Simulation summary

Formula; Space group; System; Theory; Remark; Result
GaAl3Te6; #1; -; r²SCAN+rVV10; -; computed band-gap energy 1.22 eV
Rb2Tl12Te7; #147; -; HSE; -; computed band-gap energy 1.16 eV
Ni2FePdO6; R3; at 600 K; r²SCAN+U; -; "third-order force as a percentage of the second-order force for classical thermal displacements 22; 100 × τ_4ph⁻¹/τ_total⁻¹ for heat-carrying modes 4; 100 × κ_C/(κ_P + κ_C) 7"
HfTe; #187; -; r²SCAN; -; "Im ε_inter at ħω = 3 eV 14; Im ε_inter at ħω = 5 eV 14"
Sr6Ca2Co5Fe3O24; #1; -; r²SCAN+U; -; "Sr 4d partial density of states at the Fermi level per eV per Sr atom 0.003; Ca 3d partial density of states at the Fermi level per eV per Ca atom 0.004; Co 3d partial density of states at the Fermi level per eV per Co atom 0.12; Fe 3d partial density of states at the Fermi level per eV per Fe atom 0.10; O 2p partial density of states at the Fermi level per eV per O atom 0.13"
Rb2KZnF6; I4/m; -; r²SCAN; -; DOS(E_F) 0.73 per eV per atom
ferroelectric LN; -; substitutional Cu impurity at the Nb site (Cu(Nb)); HSE; further charges may be stable; "(3+/4+) level relative to the valence band maximum 0.94 eV; (3+/4+) level's depth below the conduction band minimum 4.18 eV; (2+/3+) level relative to the valence band maximum 0.97 eV; (2+/3+) level's depth below the conduction band minimum 4.16 eV; (+/2+) level relative to the valence band maximum 1.07 eV; (+/2+) level's depth below the conduction band minimum 4.06 eV"
C7H8O5; #15; -; r²SCAN+rVV10; -; "electron effective mass m_n* (density of states) 7.4 m₀; effective density of states for electrons at T = 300 K 5.1e+20 cm⁻³; energy offset of the second conduction band from the first 0.00 eV; effective mass of holes 8.2 m₀; density of states effective mass of holes 7.2 m₀; N_v at 300 K 4.8e+20 cm⁻³"
GaAlO2; #166; -; HSE06 with spin–orbit coupling; -; "Seebeck coefficient at zero doping and 300 K with 1/τ(E) ∝ DOS(E) 220 uV/K; Seebeck coefficient at zero doping and 600 K with 1/τ(E) ∝ DOS(E) 160 uV/K; Seebeck coefficient at zero doping and 900 K with 1/τ(E) ∝ DOS(E) 125 uV/K"
wurtzite GaN; P63mc; Ge on Ga's site next to Zn on Ga's site; r²SCAN; -; binding energy (Ge(Ga)⁺ + Zn(Ga)⁻ -> (Ge(Ga)-Zn(Ga))⁰, energy released on pairing) 0.51 eV
gallium(III) oxide; #60; substitutional C impurity at the O site (C(O)), 8d site (0.15, 0.39, 0.4); r²SCAN with HSE06 band edges; further charges may be stable; "zero-phonon energy for hole capture at a centre of charge 0 2.69 eV; lattice reorganization energy λ (h⁺ capture, initial q = 0) 1.11 eV; mean phonon energy of the q → q + 1 hole-capture transition with q = 0 61 meV; lower bound on the electron–phonon coupling strength (Huang–Rhys S) for hole capture at defect charge 0 18.2; classical nonradiative hole-trapping barrier (defect charge 0 before capture) 0.57 eV; PL peak position for radiative hole capture by the 0 charge state 1.58 eV"
Ba5Sn3; I4/mcm; (001) surface, ending in Sn over 2 Ba and, on the other side, ending in 2 Ba over BaSn2; r²SCAN; -; "average surface energy 0.62 J m⁻²; mean direction-averaged surface stress (tensile positive) -0.3 N/m"
NaTi3F10; #43; -; r²SCAN+U; -; "convex hull distance ΔE_hull 8 meV per atom; D_calc 2.94 g cm⁻³"
sellaite (magnesium fluoride); -; substitutional Cl impurity at the F site (Cl(F)); r²SCAN with HSE06 band edges; -; "unpaired electron number in the q = +3 state 1; unpaired electron number in the q = +2 state 0.00; unpaired electron number in the q = +1 state 1; unpaired electron number in the q = 0 state 0.00"
CdSnP2(100) (I-42d) on InGaAs2(001) (P-4m2) [zincblende (100)], fit 3; -; -; r²SCAN+rVV10; not checked against measurements; "hole barrier from CdSnP2 into InGaAs2 -0.33 eV; electron barrier from InGaAs2 into CdSnP2 0.27 eV"
B20 cobalt monosilicide; -; -; r²SCAN; -; "Im ε_inter at ħω = 0.5 eV 28; Im ε_inter at ħω = 0.75 eV 53; Im ε_inter at ħω = 1 eV 29; Im ε_inter at ħω = 1.25 eV 12; Im ε_inter at ħω = 1.5 eV 12; Im ε_inter at ħω = 2 eV 13"
Pd3Zn2Al; #65; -; SOGGA; -; atomic volume 13.7 A^3/atom
Ag5(PO4)Se; #129; H interstitial defect (H(i)); HSE; -; "(0/+) level relative to the valence band maximum 1.33 eV; (0/+) level's depth below the conduction band minimum 0.02 eV"
SrCaCuO2Cl2; #107; -; r²SCAN; -; formation energy per atom -2.36 eV/atom
BaMnMoO6; #149; -; HSE; -; max. abs. magnetic moment per Mn atom (within atomic spheres) 2.64 Bohr magnetons
SiO2(001) (I-42d) on ZnAl2Se4(100) (I-4); -; -; r²SCAN+rVV10 with HSE06 band edges; -; "hole barrier from SiO2 into ZnAl2Se4 -2.67 eV; electron barrier from ZnAl2Se4 into SiO2 1.93 eV"
Na3Pb2PaTe6; C2/m; -; r²SCAN+rVV10; -; "convex hull distance ΔE_hull 0.0 meV per atom; atomization energy per atom 3.55 eV/atom; D_calc 6.27 g cm⁻³; formation enthalpy with spin-orbit coupling -0.899 eV/atom"
ScRuRhGa; #47; 99Ru Mössbauer parameters; r²SCAN; -; "Ru isomer shift relative to Ru metal -0.45 mm/s; nuclear quadrupole coupling constant of ruthenium 0.25 mm/s; principal EFG component V_zz at the Ru site 3.27 ×10²¹ V/m²; EFG asymmetry parameter η at the Ru site 0.73"
anatase hafnia; #141; temperature: 300 K; r²SCAN; -; "phonon frequency below which 50% of the heat is carried for a grain size of 100 nm 99 cm-1; phonon frequency below which 90% of the heat is carried for a grain size of 100 nm 297 cm-1"